PbSnO3 (P4mm) by DFT-PBEsol → unit cell volume 68.98 Å³, number of formula units Z 1, volume per atom 13.80 Å³
orthorhombic MnNiSn (Cmcm, orthorhombic) by DFT-r2SCAN → volume of the conventional unit cell (12 atoms) 182.8 Å³, volume per atom 15.23 Å³
cubic CaPdAg4 (F-43m, cubic) by optB86b-vdW → unit cell volume 457.0 Å³, number of atoms in the cell 24
L12 LaPd3 (Pm-3m, cubic) by vdW-DF3-opt2 → unit cell volume (4 atoms) 73.44 Å³
orthorhombic Ba4O3H2 (Cmce, orthorhombic) by DFT-r2SCAN → volume of the unit cell (36 atoms) 757.4 Å³
tetragonal V4W3Cr (P4/mmm, tetragonal) by SevenNet-l3i5 (machine-learned potential) → unit-cell volume (Z = 1) 112.5 Å³, volume per atom 14.06 Å³
hexagonal LaOs2 (P63/mmc, hexagonal) by vdW-DF2 → volume of the conventional unit cell (Z = 4) 253.2 Å³
tetragonal Ta8VMo3 (I4mm, tetragonal) by MACE-MPA-0 (machine-learned potential) → conventional cell volume 413.3 Å³, number of atoms in the cell 24
triclinic AuRh2Te4 (P-1, triclinic) by r2SCAN+rVV10 → cell volume 329.1 Å³, number of formula units Z 2
tetragonal CuCdIn4 (I422, tetragonal) by r2SCAN+rVV10 → volume of the conventional unit cell 261.6 Å³, number of atoms in the cell 12
tetragonal CaZnN (P42/mmc, tetragonal) by SevenNet-l3i5 (machine-learned potential) → cell volume (Z = 2) 97.82 Å³
monoclinic Rb2AsGeH (P21/m, monoclinic) by DFT-r2SCAN → unit cell volume (Z = 2) 285.1 Å³, volume per atom 28.51 Å³